Computed values

monoclinic strontium zinc tungsten oxide Sr2ZnWO6 (space group #14) was studied in WC, where its unit cell volume (20 atoms) equals 249.7 Å³.

triclinic Lu2OsReRu8Sn5Ta3 (space group #1) was studied in r2SCAN, where its unit cell volume equals 328.6 Å³ and its number of formula units Z equals 1.

Within PBEsol, C14 Fe2Ti is found to have a unit cell volume (12 atoms) of 141.9 Å³ and a volume per atom of 11.82 Å³.

cubic FeKO4Si (space group #216) was studied in r²SCAN+U+rVV10, where its unit cell volume equals 508.2 Å³ and its number of atoms in the cell equals 28.

Within r²SCAN+U, orthorhombic BMn2MoO5 (space group #55) is found to have a volume of the conventional unit cell of 396.0 Å³ and a number of formula units Z of 4.

Within PBEsol, cubic intermetallic Ir3Ga (space group #221) is found to have a conventional cell volume (Z = 1) of 56.44 Å³.

triclinic Ag2Br2CdI2 (space group #1) was studied in HSE06, where its unit cell volume equals 256.9 Å³ and its number of formula units Z equals 1.

Within r2SCAN, tetragonal intermetallic ErScAl (space group #139) is found to have a volume of the conventional unit cell of 298.0 Å³, a number of atoms in the cell of 12 and a volume per atom of 24.83 Å³.

Within PBE, ScVGe2 (space group Pmn21) is found to have a volume of the conventional unit cell of 134.4 Å³ and a number of atoms in the cell of 8.

Within r2SCAN, TiTaW (space group P3m1) is found to have a unit cell volume (3 atoms) of 50.35 Å³ and a volume per atom of 16.78 Å³.

Within r²SCAN+D3(BJ)-ATM, ZrTiC2 (space group P4/mmm) is found to have a unit cell volume of 46.52 Å³ and a number of atoms in the cell of 4.

hexagonal Hg2SSe (space group #186) was studied in Stillinger-Weber (force field), where its unit-cell volume (8 atoms) equals 212.5 Å³ and its volume per atom equals 26.57 Å³.

monoclinic intermetallic K2Pt2In (space group #15) was studied in r2SCAN, where its unit cell volume equals 538.4 Å³ and its number of atoms in the cell equals 20.

Within PBEsol, hexagonal scandium gold phosphide ScAuP (space group #189) is found to have a unit cell volume (9 atoms) of 151.1 Å³.

Within PBEsol, tetragonal As4Cd2GeSi (space group #82) is found to have a conventional cell volume (16 atoms) of 388.8 Å³.

α-Hf was studied in MACE-MPA-0 (machine-learned potential), where its unit cell volume (2 atoms) equals 44.85 Å³ and its volume per atom equals 22.42 Å³.

Hg4PbSe4Te (space group Imm2) was studied in PET-OMat-S+D3(BJ) (machine-learned potential), where its cell volume (Z = 2) equals 651.7 Å³ and its volume per atom equals 32.58 Å³.

monoclinic BrCl3LiRbTl2 (space group #6) was studied in r2SCAN, where its unit cell volume equals 261.2 Å³ and its number of formula units Z equals 1.

Within r²SCAN+rVV10, cubic IIrSe (space group #216) is found to have a unit cell volume of 1281 Å³, a number of formula units Z of 16 and a volume per atom of 26.68 Å³.

tetragonal hafnium aluminum carbide HfAlC (space group #129) was studied in r2SCAN, where its volume of the unit cell equals 1069 Å³ and its number of atoms in the cell equals 78.

Within CHGNet 0.3.0+D3(BJ) (machine-learned potential), SiO2 (space group C2/c) is found to have a unit-cell volume of 340.3 Å³ and a number of atoms in the cell of 24.

Within PET-OMat-S (machine-learned potential), tetragonal intermetallic Zr4AgZn3 (space group #123) is found to have a conventional cell volume of 152.3 Å³, a number of atoms in the cell of 8 and a volume per atom of 19.04 Å³.

monoclinic Bi2S2Te (space group #12) was studied in SevenNet-l3i5+D3(BJ) (machine-learned potential), where its unit cell volume (Z = 2) equals 282.1 Å³.

Within revTPSS, orthorhombic vanadium oxide VO2 (space group #62) is found to have a volume of the unit cell (Z = 4) of 193.8 Å³.

tetragonal intermetallic CoPd4Ni2Cu (space group #99) was studied in PBEsol, where its volume of the unit cell equals 101.9 Å³ and its number of atoms in the cell equals 8.

orthorhombic Al3As3InP (space group #38) was studied in HSE06, where its unit cell volume equals 375.8 Å³ and its number of formula units Z equals 2.

rhombohedral bismuth scandium oxide BiSc3O6 (space group #146) was studied in BLYP, where its conventional cell volume (hexagonal axes, Z = 3) equals 404.0 Å³.

Within r2SCAN, tetragonal Ag2CdS4Si (space group #121) is found to have a cell volume (Z = 2) of 356.3 Å³.

CuTe2O4I (space group Pca21) was studied in r²SCAN+rVV10, where its unit-cell volume (Z = 4) equals 591.4 Å³.

Within rVV10, BiSb3S4TeSe (space group Cm) is found to have a unit cell volume of 555.0 Å³ and a number of atoms in the cell of 20.

Within r²SCAN+rVV10, rhombohedral Cr2GeSe6Si (space group #146) is found to have a volume of the unit cell (hexagonal axes) of 668.6 Å³ and a number of formula units Z of 3.

Within r²SCAN+rVV10, monoclinic calcium magnesium iodide CaMg2I6 (space group #12) is found to have a unit-cell volume (18 atoms) of 655.4 Å³.